Simulation summary

Within r²SCAN, La3Ni7Ge4 (space group C2/m) is found to have a unit cell volume (Z = 2) of 469.8 Å³.
MgTa2N4 (space group P63mc) was studied in r²SCAN, where its unit-cell volume (Z = 4) equals 334.9 Å³ and its volume per atom equals 11.96 Å³.
rock-salt caesium fluoride was studied in GGA-PBE, where its unit cell volume equals 229.0 Å³ and its number of formula units Z equals 4.
CrNi3S4 (space group P-43m) was studied in r²SCAN, where its unit cell volume (8 atoms) equals 138.4 Å³.
Within GGA-PBEsol, ordered Mg0.5Zn0.5SnP2O8 (space group C2/m) is found to have a volume of the unit cell (48 atoms) of 554.0 Å³.
Within rVV10, ZnHg3P8 (space group C2/m) is found to have a volume of the conventional unit cell of 525.2 Å³, a number of formula units Z of 2 and a volume per atom of 21.88 Å³.
Within SevenNet-l3i5 (machine-learned potential), Cd2HgS2Se (space group P3m1) is found to have a cell volume V of 166.4 Å³ and a number of atoms in the cell of 6.
Within PBE+D3(BJ)-ATM, rock-salt ytterbium(II) sulfide is found to have a unit-cell volume (8 atoms) of 166.5 Å³.
Within LDA, In2TeSe (space group P1) is found to have a volume of the conventional unit cell of 109.7 Å³ and a number of atoms in the cell of 4.
Rb3AuHCl (space group P21/m) was studied in r2SCAN+rVV10, where its unit cell volume (12 atoms) equals 408.7 Å³.
Within r²SCAN, Hf3Rh4 (space group R-3) is found to have a cell volume V (hexagonal axes, 42 atoms) of 695.5 Å³ and a volume per atom of 16.56 Å³.
Within r2SCAN+rVV10, La2MgRu (space group Cmcm) is found to have a cell volume (16 atoms) of 466.2 Å³.